DFT results

crystal; symmetry; system; functional; remark; result; expt.
aluminum nitride (AlN); -; Zn substituting for Al (ZnAl); DD-RSH-CAM; further charges may be stable; "transition level above valence band (+1/0) 0.67 eV; transition level below conduction band (+1/0) 5.80 eV; transition level above valence band (0/-1) 1.56 eV; transition level below conduction band (0/-1) 4.91 eV"; AlN (wurtzite, P63mc): defect level above the valence band 740 meV, or 0.74 eV (film, for Zn, acceptor, photoluminescence)
CdZn4Te4Se; Imm2; F substituting for Se (FSe), in the growth that favours it most; r2SCAN+rVV10 with HSE06 band edges; -; formation energy with Fermi level in mid gap 1.42 eV; -